Simulation summary

| Compound | Symmetry | Theory | Magnetic moment per atom [μ_B/atom] |
|---|---|---|---|
| ZnMg₂Li₆Si₃Te₁₂ | I4̄ | r2SCAN | 0.0 |